Computed values

When Ti2MoC3 in P6_3/mmc, #194 is calculated with DFT (r2SCAN), the total magnetic moment is 0.00 μB/formula unit. We ran DFT (r2SCAN) on Sr2FeCo2NiP4 in P-4m2, #115 and found that its total magnetic moment is 0.00 μB/formula unit. When ZrTe in I41md is calculated with DFT (r2SCAN), the total magnetic moment is 0.00 μB/formula unit. When Mn(NH3)Se in P2_1/m, #11 is calculated with r2SCAN+rVV10, the total magnetic moment is 0.00 μB/formula unit.